DFT results

| compound | symmetry | functional | result |
|---|---|---|---|
| C9H5ClFNO2S | P21/c | r²SCAN+rVV10 | quadrupole coupling size (S) 11.5 MHz; highest NQR line (S) 5.77 MHz; field gradient Vzz (Cl) 32.9 ×10²¹ V/m²; field gradient's asymmetry (Cl) 0.11; quadrupole coupling size (Cl) 65.1 MHz; highest NQR line (Cl) 32.6 MHz |
| Cu2AsSeS2 | Cmc21, No. 36 | r2SCAN | quadrupole coupling size (S) 20.8 MHz; highest NQR line (S) 10.5 MHz |
| MnZn6Ga | Amm2, No. 38 | r2SCAN | quadrupole coupling size (Ga) 12.5 MHz; highest NQR line (Ga) 6.32 MHz |
| Sc4Rh7Sb6 | Im-3m | r2SCAN | quadrupole coupling size (Sb) 78.2 MHz; highest NQR line (Sb) 23.5 MHz |
| Cs2Mn(CO3)2 | R-3m | r²SCAN+U | quadrupole coupling size (Mn) 21.8 MHz; highest NQR line (Mn) 6.53 MHz; field gradient Vzz (C) 2.83 ×10²¹ V/m²; field gradient's asymmetry (C) 0.00; field gradient Vzz (O) -13.5 ×10²¹ V/m²; field gradient's asymmetry (O) 0.94 |
| CrNi9Cu2 | P4/mmm, No. 123 | r2SCAN | quadrupole coupling size (Cu) 1.25 MHz; highest NQR line (Cu) 0.627 MHz |
| BaSrMgTeO6 | F-43m, No. 216 | r2SCAN | quadrupole coupling size (O) 6.70 MHz; highest NQR line (O) 2.00 MHz |
| MgPt4Zn2Ge | P4/mmm, No. 123 | r2SCAN | quadrupole coupling size (Ge) 8.72 MHz; highest NQR line (Ge) 1.45 MHz |
| LiBa2Al(CN2)4 | P212121, No. 19 | r2SCAN | quadrupole coupling size (Al) 2.81 MHz; highest NQR line (Al) 0.768 MHz |
| Sr3RuN3 | P63/m, No. 176 | r2SCAN | quadrupole coupling size (Ru) 41.3 MHz; highest NQR line (Ru) 12.4 MHz; field gradient Vzz (N) -0.29 ×10²¹ V/m²; field gradient's asymmetry (N) 0.16; quadrupole coupling size (N) 0.142 MHz; highest NQR line (N) 0.112 MHz |
| Hf3ZrNi2 | Cmcm | r2SCAN | quadrupole coupling size (Ni) 4.56 MHz; highest NQR line (Ni) 2.30 MHz |
| (C6H4O2)(C6I2F4) | P-1, No. 2 | r²SCAN+rVV10 | quadrupole coupling size (I) 2122 MHz; highest NQR line (I) 636 MHz |